DFT results

Compound	Space group	System	Method	Remark	Result
Al3LaZn2	P6/mmm, #191	-	r²SCAN	-	average La Bader charge 1.35 e; average Zn Bader charge -1.14 e; average Al Bader charge 0.31 e
HP-LaPdSn(11-21) slab	-	PdSn termination above La and, on the other side, 2 Pd termination above 2 La	r²SCAN	-	γ_avg 0.96 J/m2; mean surface stress (fxx + fyy)/2 (tension positive) 1.4 N/m
C24H18BrCo2KO8	P-1, #2	-	r2SCAN+SOC	-	r2SCAN gap with SOC 2.01 eV
Fe3(AsO4)2(O2)4	P1	-	r2SCAN+U	-	computed volume deformation potential of the minimum direct band gap 1.06 eV; d ln M/d ln V 0.10; incompressibility K 38.0 GPa
AgTaO3/SrSnO3 heterostructure, strained to GdScO3 (001)	-	-	a dielectric-dependent hybrid+SOC	this method failed a lab check: barrier for electrons	band offset CBM(SrSnO3) − CBM(AgTaO3) 0.0289 eV
InIrMgZr	F-43m, #216	vacant In site (VIn), Δμ at the growth limit of lowest defect ΔHf	r2SCAN with HSE06 band edges	-	E_f(q = 0, EF = E_VBM) 1.93 eV; E_f(q = -1, EF = E_VBM) 1.94 eV; E_f(q = -2, EF = E_VBM) 1.97 eV; E_f(q = -3, EF = E_VBM) 2.04 eV
Zn2InAl2	I4/mmm	(100) surface, 7.9 Å film	r²SCAN	-	surface formation energy 0.90 J/m2
NSSn	P21/c, #14	-	r2SCAN+rVV10	-	C44 36.3 GPa; C55 5.6 GPa; C66 2.1 GPa; C15 0.4 GPa; C25 -3.9 GPa; C35 -8.2 GPa